At the DFT (r2SCAN) level, rhombohedral Fe9 La2 Y1 (space group R-3m, #166) shows a density of states at the Fermi level of 0.75 per eV per atom.
At the DFT (r2SCAN) level, Sc4C2As (space group Cmcm) shows a log-log slope of magnetic moment versus volume of 0.25 and a bulk modulus B of 121 GPa.
At the DFT (r2SCAN) level, rhombohedral As1 Te1 Y2 (space group R-3m, #166) shows a density ρ of 5.85 g/cm^3, a decomposition energy (negative if stable) of 13 meV atom⁻¹, an E_coh of 5.10 eV atom⁻¹ and a total DOS at the Fermi energy of 0.38 per eV per atom.
At the hybrid DFT (HSE06) level, monoclinic discandium trisulfide (Sc2S3) (space group C2/m, #12) (-0.75% strain applied along the [010] axis) shows a theoretical lowest direct band-gap energy E_dir of 2.272 eV. In the lab, unstrained Sc2S3 (Fddd) shows a band gap of 2.8 eV.